Computed values

Calculations on fluorite-type radium fluoride with r2SCAN+U yield a total magnetic moment of 0.00 μB/formula unit.

With vdW-DF-C09, we obtain for Al2FeVMn2Ti2 (space group #115) (remark: doubtful; another spin order may be lower) a total magnetic moment per formula unit of 5.45 μB.

Calculations on VCdCaO3Te (space group #11) with r²SCAN (remark: the magnetic order is undecided) yield a total magnetic moment per formula unit of 1.00 μB.

With r²SCAN, we obtain for CdBaAs2O7 (space group #2) a total spin moment of 0.00 μB per formula unit.

Calculations on GeO2 (space group I41/amd) with HSE yield a net moment per formula unit of 0.00 μB.

Calculations on IrCr2B2 (space group #71) with r²SCAN yield a total magnetic moment per formula unit of 0.00 μB.

With r²SCAN, we obtain for ScPd4Cd3 (space group I4/mmm) a net magnetisation of 0.00 μB per formula unit.

Calculations on Au2NiPd3 (space group #123) with vdW-DF-cx (remark: another spin order may be lower) yield a magnetic moment of 1.35 μB per formula unit.

Calculations on AgTeO3 (space group #11) with r²SCAN yield a total spin moment of 0.00 μB per formula unit.

With r2SCAN+D3(BJ), we obtain for W3VSe7Te (space group #156) (remark: another spin order may be lower) a total magnetic moment of 0.98 μB/formula unit.

Calculations on Pb2PdK6 (space group #166) with r²SCAN yield a net magnetisation per formula unit of 0.00 Bohr magnetons.

Calculations on ZnIrGe (space group #129) with r²SCAN yield a magnetic moment per formula unit of 0.00 μB.

Calculations on ZrTe2Cl5 (space group P-1) with r2SCAN+rVV10 yield a total magnetic moment of 0.00 μB per formula unit.

Calculations on SrMnO3 (space group R-3c) with MS-B86bl (remark: not the ground state) yield a net magnetisation of 3.01 μB per formula unit.

Calculations on MgCuLiS2 (space group #156) with r2SCANh yield a net magnetic moment of 0.00 μB per formula unit.

Calculations on LaSb2Te (space group #63) with r²SCAN yield a net magnetisation of 0.00 μB per formula unit.

With GGA-PBEsol, we obtain for IrTa4Si3 (space group #140) a net moment of 0.00 μB/formula unit.

Calculations on ZrK2Te3 (space group #11) with r²SCAN yield a net moment per formula unit of 0.00 μB.

Calculations on Li2Mn2N3 (space group C2/m) with r²SCAN yield a magnetic moment per formula unit of 0.00 μB.

With r2SCAN+rVV10, we obtain for WCrSe4 (space group #187) (remark: the magnetic order is undecided) a net magnetic moment of 0.00 μB/formula unit.

Calculations on Pt3RhBa4 (space group #164) with r²SCAN yield a total spin moment of 0.00 μB/formula unit.

With r²SCAN, we obtain for Ga3NiPm (space group #107) (remark: 4f moments left out) a magnetic moment per formula unit of 0.00 μB.

With r²SCAN, we obtain for LaGaN2 (space group P4/nmm) a net moment of 0.00 μB/formula unit.

Calculations on Ag16Sn7OsSe16S8 (space group Pm) with r2SCAN+rVV10 yield a total spin moment of 0.00 μB per formula unit.